First-principles data

Within r2SCAN, ThGeO (space group Pmmm) is found to have a net moment of 0.00 μB/formula unit. Within r2SCAN+rVV10, Tl2PbGeTe4 (space group I-42m) is found to have a total magnetic moment per formula unit of 0.00 μB. Within r2SCAN, NbV2Mn6 (space group No. 139) is found to have a magnetic moment of 0.00 μB per formula unit. MnRuBr6 (space group No. 12) was studied in rev-vdW-DF2 (remark: another spin order may be lower), where its magnetic moment per formula unit equals 5.58 μB.